DFT (r2SCAN) predicts that MgZn5S3Te3 in P31m (remark: doubtful) has a mean electronic relative permittivity of 6.279 and a long-wavelength refractive index (mean over directions) of 2.506.

DFT (r2SCAN) gives AgFeSe2 in #33 an energy of formation of -0.3 eV per atom.